Calculated properties

Ru2AlSn (P4/mmm)
functional: DFT-r2SCAN
imaginary part of the interband dielectric function at 0.5 eV: 12
imaginary part of the interband dielectric function at 0.75 eV: 4.1
imaginary part of the interband dielectric function at 1 eV: 2.3
imaginary part of the interband dielectric function at 1.25 eV: 2.1
imaginary part of the interband dielectric function at 1.5 eV: 3.6
imaginary part of the interband dielectric function at 2 eV: 11

RhIrPd (Pmmn)
functional: DFT-r2SCAN
imaginary part of the interband dielectric function at 0.5 eV: 217
imaginary part of the interband dielectric function at 0.75 eV: 154
imaginary part of the interband dielectric function at 1 eV: 86
imaginary part of the interband dielectric function at 1.25 eV: 53
imaginary part of the interband dielectric function at 1.5 eV: 42
imaginary part of the interband dielectric function at 2 eV: 29

SmCH (C2/m, #12)
functional: DFT-r2SCAN
imaginary part of the interband dielectric function at 3 eV: 4.1
imaginary part of the interband dielectric function at 5 eV: 2.6

Ir₂Ni (P3̄m1, #164)
functional: DFT-r2SCAN
imaginary part of the interband dielectric function at 3 eV: 17
imaginary part of the interband dielectric function at 5 eV: 6.1

PtTiZr₂ (P4/mmm, #123)
functional: DFT-r2SCAN
imaginary part of the interband dielectric function at 0.5 eV: 75
imaginary part of the interband dielectric function at 0.75 eV: 57
imaginary part of the interband dielectric function at 1 eV: 37
imaginary part of the interband dielectric function at 1.25 eV: 39
imaginary part of the interband dielectric function at 1.5 eV: 32
imaginary part of the interband dielectric function at 2 eV: 21

Te₄W₃ (R3̄, #148)
functional: r²SCAN+rVV10
imaginary part of the interband dielectric function at 0.5 eV: 39
imaginary part of the interband dielectric function at 0.75 eV: 24
imaginary part of the interband dielectric function at 1 eV: 10
imaginary part of the interband dielectric function at 1.25 eV: 7.3
imaginary part of the interband dielectric function at 1.5 eV: 7.6
imaginary part of the interband dielectric function at 2 eV: 11

ordered Tl₂Te₀.₅Se₂.₅ (I4/m, #87)
functional: r²SCAN+rVV10
imaginary part of the interband dielectric function at 3 eV: 10
imaginary part of the interband dielectric function at 5 eV: 5.9

ordered Ni₃Ge₀.₂₅Si₀.₇₅ (P4/mmm, #123)
functional: DFT-r2SCAN
imaginary part of the interband dielectric function at 0.5 eV: 20
imaginary part of the interband dielectric function at 0.75 eV: 34
imaginary part of the interband dielectric function at 1 eV: 61
imaginary part of the interband dielectric function at 1.25 eV: 83
imaginary part of the interband dielectric function at 1.5 eV: 55
imaginary part of the interband dielectric function at 2 eV: 29

AsFeMg (P4/nmm, #129)
functional: DFT-r2SCAN
imaginary part of the interband dielectric function at 0.5 eV: 9.1
imaginary part of the interband dielectric function at 0.75 eV: 8.0
imaginary part of the interband dielectric function at 1 eV: 6.8
imaginary part of the interband dielectric function at 1.25 eV: 9.2
imaginary part of the interband dielectric function at 1.5 eV: 9.0
imaginary part of the interband dielectric function at 2 eV: 16

Y2Rh3Sn5 (Cmc21)
functional: DFT-r2SCAN
imaginary part of the interband dielectric function at 0.5 eV: 59
imaginary part of the interband dielectric function at 0.75 eV: 36
imaginary part of the interband dielectric function at 1 eV: 22
imaginary part of the interband dielectric function at 1.25 eV: 16
imaginary part of the interband dielectric function at 1.5 eV: 17
imaginary part of the interband dielectric function at 2 eV: 20

PdSnTi (P6₃/mmc, #194)
functional: DFT-r2SCAN
imaginary part of the interband dielectric function at 3 eV: 14
imaginary part of the interband dielectric function at 5 eV: 9.8

CuPd₂Sc₄ (R3̄m, #166)
functional: DFT-r2SCAN
imaginary part of the interband dielectric function at 3 eV: 7.4
imaginary part of the interband dielectric function at 5 eV: 8.6